{"compound": "Ca2Rh3As", "space_group": "R-3m", "system": "neutral vacancy on the Ca sublattice (VCa), 24-site supercell", "method": "r²SCAN", "average nearest-neighbor outward relaxation at the defect site [angstrom]": -0.038, "maximum displacement of a host atom from its unrelaxed position [angstrom]": 0.498}
{"compound": "Ba2Ca2Sb2O", "space_group": "I4/mmm", "method": "HSE06 with spin–orbit coupling", "intrinsic carrier density at 600 K [cm^-3]": 1.4e+16, "intrinsic carrier density at 900 K [cm^-3]": 2.9e+17}
{"compound": "DyTm2N3", "space_group": "P-3m1", "method": "r²SCAN", "E(VB) − E(VB−1) [eV]": 0.00}
{"compound": "SrCaSb2O4Cl2", "space_group": "Amm2", "method": "MACE-MPA-0+D3(BJ) (machine-learned potential)", "frequency of the lowest Γ-point optical mode (negative values denote imaginary frequencies) [cm⁻¹]": 72.86}